Calculated properties

Crystal  Symmetry  Case  Functional  Remark  Result
Y$_2$AgZn$_4$Al$_3$ intermetallic  P$\bar{4}$m2  -  DFT (r2SCAN)  -  per-atom electron population of the occupied Al(3p) states 3.0; occupied Al 3p band center relative to the Fermi level -2.74 eV
Hg$_2$Zn$_2$S$_3$Se  Cm  -  DFT (PBEsol)  -  cell volume per atom 23 Å³ per atom
Pm-3m Ca3SnO(110) on Pnna BiNbO4(110)  -  -  r2SCAN+rVV10 with HSE06 band edges  -  valence band offset E$_v$(film) − E$_v$(substrate) 3.21 eV
Hf$_2$TiNi$_9$ intermetallic  R$\bar{3}$m  (10$\bar{1}$1) facet, without spin polarization  DFT (r2SCAN)  -  electron work function 4.6 eV
SnGe2Sb2Te6  R3m  at 4 GPa  r2SCAN+rVV10  -  unit-cell edge length a 4.166 Å; unit-cell edge length c 61.25 Å; ρ$_{calc}$ 6.888 g/cm^3; mean nearest-neighbour (NN) spacing 2.901 Å; d$_{min}$(Ge–first shell) 2.774 Å; largest Ge–ligand distance in the first coordination shell 2.774 Å
FeCl$_2$ (iron chloride)  -  2D slab, bilayer, parallel stacking, Cl over Cl  DFT (LDA)  -  electron work function 5.7 eV
TaSn$_4$S$_6$Se$_4$  P3m1  tin-site antimony (site 2 of 4), 1-in-12 replacement  DFT (r2SCAN)  doubtful: it includes the strain energy of another functional's geometry  substitution energy E$_{sub}$ 1.2 eV
Sr$_2$AgGa$_3$Ge$_4$ (strontium silver gallium germanide)  P$\bar{4}$m2  -  DFT (r2SCAN)  -  plasma energy ħω_p 4.78 eV; rms band velocity at the Fermi level 8.17 ×10⁵ m/s; ρ$_{0λ}$ product 20.2 ×10⁻¹⁶ Ω m²; ω$_p$,min 1.54 eV; maximum plasma frequency 5.75 eV; ρ × λ (best axis) 14.3 ×10⁻¹⁶ Ω m²
P$_2$Se$_3$  P2$_1$/c  -  r2SCAN+rVV10  without LO-TO splitting  maximum zone-center phonon frequency (no LO-TO splitting) 398 cm-1
Ru$_4$NiPdAl$_4$ intermetallic  Amm2  -1.5% [001] uniaxial strain  MACE-MPA-0 (machine-learned potential)  -  cell volume per atom 13 Å³ per atom
Co3(C2O4)(SeO3)2  C2/m  -  r2SCAN+U  without LO-TO splitting  maximum zone-center phonon frequency (no LO-TO splitting) 1637 cm-1
Ba$_2$PdCuSn$_4$ intermetallic  Amm2  -  DFT (r2SCAN)  -  color coordinate L* 73; CIELAB a* (+ red, − green) 0.00; colour coordinate b* 4; CIE 1976 a,b chroma 4
Sr$_3$Pd$_2$ intermetallic  I4/mmm  -  r2SCAN+rVV10  -  magnetic moment 0.0 μB/atom
Fd-3m YRh2(110) on Im-3m K(110)  -  -  r2SCAN+rVV10  -  work of interfacial separation 1.18 J m-2; shortest interatomic distance across the interface 3.31 Å; work function of the film minus that of the substrate 1.80 eV
Cmcm Sr2Ta2O7(010) on P42/mnm CoF2(100)  -  -  r2SCAN+rVV10  -  work of interfacial separation 0.892 J m-2; shortest interatomic distance across the interface 2.07 Å; interface dipole Δ -1.42 eV
Fe$_4$B$_6$O$_{12}$S  Cm  -  r2SCAN+U  -  hole effective mass along [010] 13 m₀; m* of holes at 9° from the a-axis 22 m₀; valence-band hole effective mass at an angle of 9° to the reciprocal axis c* 37 m₀
C$_{16}$H$_{12}$CoN$_6$S$_2$(100) surface  C2/c  outermost layer half a layer of H, subsurface H, C, C, H, C, C, half a layer of H and C, from the bulk band edges  r2SCAN+rVV10  -  conduction band minimum below the vacuum level 3.1 eV
MgSc2HfN4  P2/m  +1% uniaxial strain along [100]  DFT (r2SCAN)  doubtful: the gap is so narrow that the bands may be crossed or inverted  theoretical minimum direct energy gap 0.136 eV
Ag$_2$MgSnTe$_4$ (silver magnesium tin telluride)  I$\bar{4}$  -  r2SCAN+rVV10 and r2SCAN  -  electron Fröhlich coupling constant 0.149; electron polaron binding energy 3.2 meV; electron polaron effective mass 0.10 m₀; Fröhlich electron-phonon coupling parameter for holes 0.274; hole polaron binding energy 6.0 meV; average energy of the polar longitudinal-optic modes 22 meV
CaSc5In3  P63/mcm  -  DFT (r2SCAN)  -  modulus of elasticity in shear 42.0 GPa; elastic modulus (E) 103 GPa; Poisson's ratio 0.23; ρ$_{calc}$ 4.67 g/cm^3; bulk modulus of elasticity 61.9 GPa; universal anisotropy index A^U 0.07
Zn2PN3  Cmc21  (010) surface, ending in N over Zn2P  DFT (r2SCAN)  -  outward shift δz of outer N atoms with respect to mid-slab -0.12 Å
ZnSi$_2$PN$_5$  P2$_1$  -  DFT (r2SCAN)  -  ρ$_{calc}$ 3.84 g/cm^3; energy relative to competing phases 134 meV atom⁻¹; cohesive energy of the solid 5.04 eV atom⁻¹
Ni$_7$Pt intermetallic  Fm$\bar{3}$m  (100) facet  DFT (r2SCAN)  -  surface energy σ 2.4 J m-2
Tl$_2$CdSnS$_4$ (thallium cadmium tin sulfide)  I$\bar{4}$2m  at a temperature of 300 K  r2SCAN+rVV10  -  median free path of the heat carriers 3.4 nm; median v$_g$ (heat carriers) 1.7 km s⁻¹; median heat-carrier lifetime 1.6 ps